{"formula": "rhombohedral MgPd4Ga2Al", "sg": "R-3m", "xc": "r²SCAN", "unit cell volume (hexagonal axes) [Å³]": 351.8, "number of formula units Z": 3, "volume per atom [Å³]": 14.66}
{"formula": "hexagonal tantalum diarsenide (TaAs2)", "sg": "P6_422", "xc": "HSE", "unit-cell volume (9 atoms) [Å³]": 148.5}
{"formula": "hexagonal Ag6InBi", "sg": "P-6m2", "xc": "r²SCAN", "cell volume (8 atoms) [Å³]": 156.1}
{"formula": "rhombohedral BST50 (BaSrTi2O6)", "sg": "R3m", "xc": "PET-MAD-S 1.6 (machine-learned potential)", "unit-cell volume (hexagonal axes, 30 atoms) [Å³]": 375.0, "volume per atom [Å³]": 12.50}
{"formula": "rhombohedral Ga3AlO6", "sg": "R3", "xc": "PET-OMat-S (machine-learned potential)", "unit cell volume (hexagonal axes, 30 atoms) [Å³]": 292.3}
{"formula": "tetragonal Ba2MgAu", "sg": "P4/mmm", "xc": "AM05", "unit cell volume [Å³]": 139.3, "number of atoms in the cell": 4}
{"formula": "trigonal Mg2Ga2O3", "sg": "P-3m1", "xc": "r²SCAN", "conventional cell volume [Å³]": 83.86, "number of atoms in the cell": 7, "volume per atom [Å³]": 11.98}
{"formula": "rhombohedral Pb3SeO6", "sg": "R-3", "xc": "SCAN+rVV10", "unit cell volume (hexagonal axes, Z = 3) [Å³]": 432.7}
{"formula": "rhombohedral Ra3Mo2O9", "sg": "R-3c", "xc": "r²SCAN", "unit cell volume (hexagonal axes) [Å³]": 1316, "number of atoms in the cell": 84}
{"formula": "orthorhombic Co5NiSn6", "sg": "Cmmm", "xc": "GGA-PBEsol", "cell volume [Å³]": 359.8, "number of formula units Z": 2, "volume per atom [Å³]": 14.99}
{"formula": "tetragonal CaAuMgSi2", "sg": "I-4m2", "xc": "MS-PBEl", "unit-cell volume (Z = 2) [Å³]": 195.4, "volume per atom [Å³]": 19.54}
{"formula": "tetragonal Rb2CdGeO4", "sg": "I-4", "xc": "r²SCAN", "unit cell volume (Z = 2) [Å³]": 285.4}